Computed values

Within r2SCAN+U, LiMnWF6 [P-42_1m, #113] is found to have a formation energy from the elements of -2.78 eV per atom.
Within DFT-HSE06, BaThS3 [Cmcm, #63] is found to have a formation energy from the elements of -2.27 eV per atom.
Within r2SCAN+D4, alpha-molybdenum(III) chloride is found to have a formation energy from the elements of -1.25 eV per atom. In experiments on MoCl3 (C2/m), the formation enthalpy is -403.3 kJ/mol (α, 298.15 K).
MgZnO2 [Cm, #8] was studied in MACE-MPA-0 (machine-learned potential), where its formation energy from the elements equals -2.14 eV per atom.
Within DFT-PBEsol, CaPtGe [Pnma, #62] is found to have a formation energy from the elements of -0.93 eV per atom.
Within DFT-r2SCAN, MoAgZn6 [Fm-3m, #225] is found to have a formation energy from the elements of -0.04 eV per atom.
Within DFT-r2SCAN, LiZn2AlS4 [Pmn21] is found to have a formation energy from the elements of -1.22 eV per atom.
CdTl3 [Pm-3m, #221] was studied in DFT-r2SCAN, where its formation energy from the elements equals 0.06 eV per atom.
SrAuSn3 [I4mm, #107] was studied in DFT-PBE, where its formation energy from the elements equals -0.43 eV per atom.
Within DFT-r2SCAN, Cs2LiVS4 [Fddd, #70] is found to have a formation energy from the elements of -1.42 eV per atom.
Pb2Th5O12 [C2/m, #12] was studied in DFT-r2SCAN, where its formation energy from the elements equals -3.48 eV per atom.
ZrBr3 (zirconium(III) bromide) [P6_3/mcm, #193] was studied in r2SCAN+rVV10, where its formation energy from the elements equals -1.58 eV per atom. When it is measured, the formation enthalpy is -632 kJ/mol (hexagonal).
Li3VO4 [Pmn21] was studied in DFT-r2SCAN, where its formation energy from the elements equals -2.55 eV per atom.
Within r2SCAN+rVV10, ε-indium(II) selenide is found to have a formation energy from the elements of -0.65 eV per atom. Experiment gives InSe (phase not stated) a formation enthalpy of -28.2 kcal/mol, or -0.611 eV/atom (298 K, combustion calorimetry).
Within DFT-PBEsol, Ni3Ru5Ge2Si2 [Pm] is found to have a formation energy from the elements of -0.32 eV per atom.
Within r2SCAN+rVV10, SrAl2Se4 [Cccm] is found to have a formation energy from the elements of -1.46 eV per atom.